First-principles data

| Compound | Symmetry | Case | Theory | Remark | Result |
|---|---|---|---|---|---|
| MgBa2C6O6N6 | R-3 | - | r2SCAN | - | ⟨q_Bader⟩(Ba) 1.66 e; ⟨q_Bader⟩(Mg) 1.79 e; ⟨q_Bader⟩(C) 1.85 e; ⟨q_Bader⟩(O) -1.36 e; ⟨q_Bader⟩(N) -1.34 e |
| CuAlTeS | Cc | - | r2SCAN | - | m_e* at 15° from the ab-plane normal 0.31 m₀; m_e* at 15° from a 0.32 m₀; m_e*[010] 0.34 m₀ |
| NiLaO4 | P-1 | +1% uniaxial strain along [001] | PBEsol | - | a-axis lattice constant 3.890 Å; lattice constant b 3.939 Å; lattice parameter c 5.883 Å; mass per unit volume 5.656 g/cm³; avg. NN distance r_NN 1.777 Å; minimum first-shell coordination distance d_min of La 2.415 Å |
| CaLa2SnO6 | R-3 | - | r2SCAN+U, scaled to measurement | - | Mn²⁺ emission energy (r2SCAN+U) 1.95 eV |
| CaBi3O13P3 | P2_1/m | - | r2SCAN+SOC | - | VB spin splitting 0.00 meV; valence-band linear Rashba/Dresselhaus spin-splitting coefficient 0.00 eV Å; conduction-band spin splitting Δ_c 0.00 meV; spin-splitting parameter α of the conduction band 0.00 eV Å |
| orthorhombic SrCaSn(100)/cubic SrSe(100) interface | - | - | r2SCAN+rVV10 | - | work per unit area to separate the interface into two free surfaces 0.591 J m⁻²; shortest interfacial contact distance 2.88 Å; interface dipole (ID) 0.0874 eV |
| Zr3Y5N8 | R-3m | - | r2SCAN | - | shear elastic modulus 150 GPa; modulus of elasticity 361 GPa |
| MgS | F-43m | - | the study of doping limits (r2SCAN, against HSE06's band edges) | - | n-type dopability limit below the conduction-band minimum (CBM) -0.62 eV; lowest Fermi level attainable by p-type doping, referenced to the VBM 0.56 eV |
| 4Hb-tantalum disulfide | - | - | r2SCAN+rVV10 | - | logarithmic volume derivative of the magnetic moment 2.05; bulk modulus of elasticity 38.0 GPa |
| PdYSi3 | P2/m | - | r2SCAN | - | d_NN(Si–Si) 2.34 Å; Pd–Si nearest-neighbor distance 2.37 Å; Y–Pd nearest-neighbor distance 3.07 Å |
| MoTa2Ti | Fm-3m | - | HSE06 | - | calculated E_g 0.0 eV |
| AlSr2SbSe5 | Cmc2_1 | - | HSE06 | - | calculated minimum direct band gap 2.17 eV; calculated E_g (with SOC) 1.83 eV; calculated smallest direct gap including spin–orbit coupling (SOC) 2.07 eV |
| 3C-SiC channel with an amorphous AlO1.29N0.14 dielectric | - | - | r2SCAN with hybrid band edges | a learned potential made the glass; this method failed its lab check | CBO (barrier for electrons) 2.34 eV; VBO (barrier for holes) 1.918 eV |
| MgAg2GeSe4 | Pc | - | the study of doping limits (r2SCAN+rVV10, against HSE06's band edges) | - | lowest Fermi level attainable by p-type doping, referenced to the VBM 0.35 eV; n-type dopability limit below the conduction-band minimum (CBM) 0.517 eV |
| CeAgPa2O8 | F222 | - | HSE06 | - | calculated minimum direct band gap 2.08 eV; calculated E_g (with SOC) 1.86 eV |
| SrScZrN3 | C2/c | - | r2SCAN | - | ΔE_f -1.7 eV per atom |
| Pt3LaGe | P4mm | - | OFR2 | - | ΔE_f -1.0 eV per atom |
| BiSn4Sr3 | I4/mcm | - | r2SCAN | - | real part of the dielectric constant at a wavelength of 633 nm -2.5; imaginary part of the dielectric function at 633 nm 22 |
| LiNaK2S2 | P-4m2 | - | PBEsol | - | ΔE_f -1.2 eV per atom |
| CuLaSrSbO6 | Pc | - | r2SCAN | - | second-order elastic constant C11 239 GPa; second-order elastic constant C12 104 GPa; second-order elastic constant C13 96.1 GPa; second-order elastic constant C22 234 GPa; second-order elastic constant C23 83.6 GPa; second-order elastic constant C33 130 GPa |
| Cu3Ni13 | Amm2 | - | r2SCAN | - | d_NN(Ni–Ni) 2.45 Å; d_NN(Cu–Cu) 2.46 Å; Ni–Cu nearest-neighbor distance 2.46 Å |
| InScF4 | C2/c | - | r2SCAN | - | second-order elastic constant C46 -2.1 GPa |
| TaPtBaO6 | P312 | - | r2SCAN | - | D(E_F) 0.15 per eV per atom |
| In3BN2As2 | Cm | - | MS1 | doubtful: it includes the strain energy of another functional's geometry | ΔE_f 0.1 eV per atom |